DFT results

crystal; space group; theory; remark; result
BiRe₂O₆; C2/c, No. 15; DFT (r2SCAN); -; conventional cell volume (Z = 4) 438.5 Å³
Sr4Ca3; I4/mmm; PET-MAD-S 1.6 (machine-learned potential); doubtful: it relaxed to a cell whose proportions differ from the given one's by over 8%; conventional cell volume (Z = 2) 702.9 Å³
BiInS; C2/m, No. 12; optB86b-vdW; -; "conventional cell volume 352.7 Å³; number of atoms in the cell 12"
Pt3Si; Pm-3m; hybrid DFT (HSE06); -; "conventional cell volume (4 atoms) 57.96 Å³; volume per atom 14.49 Å³"
ZrTaNb₄N₆; P6̄m2, No. 187; DFT-PBEsol; -; "conventional cell volume 127.5 Å³; number of atoms in the cell 12"
NaTlS; R3̄m, No. 166; r2SCAN+rVV10; -; conventional cell volume (hexagonal axes, Z = 6) 473.0 Å³
TiTaPt₂Cu₄; Pmm2, No. 25; DFT (r2SCAN); -; conventional cell volume (8 atoms) 110.3 Å³
LaAs₃O₈; Cm, No. 8; SevenNet-0 (machine-learned potential); -; "conventional cell volume 324.3 Å³; number of formula units Z 2; volume per atom 13.51 Å³"
β-FeSO₄; -; LAK; -; "conventional cell volume 288.2 Å³; number of atoms in the cell 24"
Ce₄CIBr₄; C2/m, No. 12; r2SCAN+U; -; "conventional cell volume 631.8 Å³; number of atoms in the cell 20; volume per atom 31.59 Å³"
In₄GaNAs₄; I4̄, No. 82; r2SCANh; -; conventional cell volume (Z = 2) 479.0 Å³
LiSr₂O₂Cl; R3̄m, No. 166; DFT (r2SCAN); -; conventional cell volume (hexagonal axes, Z = 3) 378.4 Å³
SnSi3O8; Pmmm; rigid-ion Morse (force field); -; "conventional cell volume 110.6 Å³; number of formula units Z 1; volume per atom 9.219 Å³"
Zr₃Ti₃Zn₂Si; P6̄2m, No. 189; DFT (LDA); -; "conventional cell volume 153.6 Å³; number of formula units Z 1; volume per atom 17.06 Å³"
Zn₂Mn₃O₈; C2/m, No. 12; CHGNet 0.3.0 (machine-learned potential); -; "conventional cell volume 281.7 Å³; number of atoms in the cell 26"
Cs₂Na₂OAt₂; I4/mmm, No. 139; DFT (r2SCAN); -; "conventional cell volume 521.8 Å³; number of formula units Z 2"
Sn₂Zn₂SSe₃; R3m, No. 160; HISS+SOC; -; "conventional cell volume (hexagonal axes) 697.0 Å³; number of formula units Z 3"
K2Sr2Si2O7; P-3; SevenNet-0 (machine-learned potential); -; conventional cell volume (Z = 1) 230.9 Å³
ZrTiNbSb; I4/mmm, No. 139; N12; -; "conventional cell volume 303.2 Å³; number of atoms in the cell 16"
LaLi₄In; Cmmm, No. 65; DFT (r2SCAN); -; "conventional cell volume 272.7 Å³; number of atoms in the cell 12"
diamond-cubic Ge; Fd-3m; DFT (r2SCAN); -; conventional cell volume (8 atoms) 182.8 Å³
Sr₂Pd₃ZnGa₄; P4̄m2, No. 115; PET-OMat-S (machine-learned potential); -; "conventional cell volume (10 atoms) 207.0 Å³; volume per atom 20.70 Å³"
NH₄LiZnBr₄; Pna2₁, No. 33; DFT (r2SCAN); -; "conventional cell volume (44 atoms) 950.4 Å³; volume per atom 21.60 Å³"
Ca₇Ni₄Sn₁₃; P4/m, No. 83; DFT-PBE; -; "conventional cell volume 588.0 Å³; number of formula units Z 1"